formula & symmetry & theory & remark & result \\
\hline
MnIr₃ intermetallic & P4/mmm & HSE06 & not the ground state & volume of the unit cell 56.14 Å³; number of formula units Z 1 \\
Mg₃AuAg₂ intermetallic & P4/mmm & r2SCAN+SOC & - & volume of the unit cell 106.6 Å³; number of atoms in the cell 6 \\
B4NAs3 & Amm2 & HSE06 & - & volume of the unit cell 185.3 Å³; number of formula units Z 2 \\
Mo₂WRuCN & C2 & PET-OMat-S (machine-learned potential) & - & volume of the unit cell 146.0 Å³; number of formula units Z 2; volume per atom 12.17 Å³ \\
Cu₂GeSe₂Te & Imm2 & HSE06 & - & volume of the unit cell 282.2 Å³; number of atoms in the cell 12 \\
In2ONCl & R-3m & r2SCAN+rVV10 & - & volume of the unit cell (hexagonal axes, 30 atoms) 501.9 Å³ \\
TiTaMo₄ intermetallic & F4̄3m & r²SCAN & - & volume of the unit cell 406.2 Å³; number of formula units Z 4; volume per atom 16.92 Å³ \\
Ga4Sb3P & P-43m & PET-MAD-S 1.6 (machine-learned potential) & - & volume of the unit cell 212.3 Å³; number of atoms in the cell 8 \\
titanium niobium carbide TiNbC₂ & P4/mmm & r²SCAN & - & volume of the unit cell 42.92 Å³; number of formula units Z 1 \\
magnesium antimonide Mg₅Sb & Cmmm & r²SCAN & - & volume of the unit cell (Z = 2) 270.8 Å³; volume per atom 22.57 Å³ \\
lithium nickel cobalt oxide LiNi₄CoO₆ & C2/m & r2SCAN+rVV10 & - & volume of the unit cell (24 atoms) 206.6 Å³; volume per atom 8.610 Å³ \\
titanium tin fluoride TiSnF₆ & Fm3̄m & PBE0 & - & volume of the unit cell (Z = 4) 625.0 Å³ \\
strontium calcium sulfide SrCa₄S₅ & C2/m & HSE06 & - & volume of the unit cell 479.9 Å³; number of formula units Z 2 \\
Ba16NiSc7Mo8O48 & Fmmm & r2SCAN+U & - & volume of the unit cell 4387 Å³; number of atoms in the cell 320; volume per atom 13.71 Å³ \\
zirconium niobium molybdenum boride ZrNb₂MoB₄ & R3̄m & r²SCAN & - & volume of the unit cell (hexagonal axes) 298.5 Å³; number of formula units Z 3; volume per atom 12.44 Å³ \\
technetium silicide TcSi & Pm3̄m & r2SCAN+rVV10 & - & volume of the unit cell 25.46 Å³; number of formula units Z 1 \\
YHfCo₁₁ intermetallic & Imm2 & PET-OMat-S (machine-learned potential) & - & volume of the unit cell (Z = 2) 331.3 Å³ \\
Mn2TeO6 & P42/mnm & r2SCAN+U & - & volume of the unit cell 197.3 Å³; number of formula units Z 2 \\
barium vanadium oxide Ba₂VO₄ & P2₁/c & r²SCAN & - & volume of the unit cell 483.8 Å³; number of formula units Z 4 \\
Li3La & Fm-3m & vdW-DF-cx & - & volume of the unit cell (Z = 4) 416.8 Å³ \\
CdSnP2 & R3m & PET-MAD-S 1.6 (machine-learned potential) & - & volume of the unit cell (hexagonal axes) 309.3 Å³; number of atoms in the cell 12 \\
sodium iridium oxide Na₄IrO₅ & I4 & r²SCAN & - & volume of the unit cell (20 atoms) 245.0 Å³ \\
NbNi₂Al₃ intermetallic & P4/mmm & PBEsol & - & volume of the unit cell (Z = 1) 79.38 Å³ \\
AlIn₂P₂As & Cm & PBE+D3 & - & volume of the unit cell 600.1 Å³; number of formula units Z 4; volume per atom 25.00 Å³ \\